First-principles data

## NbNiRuZn [F$\bar{4}$3m]
r²SCAN results
ε′(633 nm): 8.4
Im(ε) at 633 nm: 29

## CrIrRh$_4$ [Cmmm]
r²SCAN results
ε′(633 nm): -23
Im(ε) at 633 nm: 42

## La$_6$MgRu$_2$ [C2/m]
r²SCAN results
ε′(633 nm): 0.04
Im(ε) at 633 nm: 23

## Y2IrPtSi4 [Amm2]
r²SCAN results
ε′(633 nm): -0.87
Im(ε) at 633 nm: 13

## Al$_3$RuY$_{10}$ [P6$_3$/mmc]
r²SCAN results
ε′(633 nm): 2.0
Im(ε) at 633 nm: 20

## MgSiZn [Pnma]
r²SCAN results
ε′(633 nm): 29
Im(ε) at 633 nm: 28

## As$_3$Cu$_4$Sr [P4/mmm]
r²SCAN results
ε′(633 nm): 7.2
Im(ε) at 633 nm: 11

## SrN2 [I4/mmm]
r²SCAN results
ε′(633 nm): -8.7
Im(ε) at 633 nm: 10

## AuGa$_3$Pd$_4$Sr$_2$ [P$\bar{4}$m2]
r²SCAN results
ε′(633 nm): -9.2
Im(ε) at 633 nm: 10

## Pd3PtSb2 [Cmc21]
r²SCAN results
ε′(633 nm): -4.5
Im(ε) at 633 nm: 21

## Ag$_3$Pd$_3$Pt$_2$ [Immm]
r²SCAN results
ε′(633 nm): -11
Im(ε) at 633 nm: 18

## Ag$_2$CuSn [F$\bar{4}$3m]
r²SCAN results
ε′(633 nm): -1.7
Im(ε) at 633 nm: 28

## Pt$_8$TaZn$_2$ [C2/m]
r²SCAN results
ε′(633 nm): 0.51
Im(ε) at 633 nm: 29

## Au$_2$Cu$_3$Pd$_4$ [C2/m]
r²SCAN results
ε′(633 nm): -8.6
Im(ε) at 633 nm: 17

## In$_3$Zn$_2$ [P6$_3$/mmc]
r²SCAN results
ε′(633 nm): -34
Im(ε) at 633 nm: 22

## Ba$_2$SiZn [Amm2]
r²SCAN results
ε′(633 nm): 5.0
Im(ε) at 633 nm: 12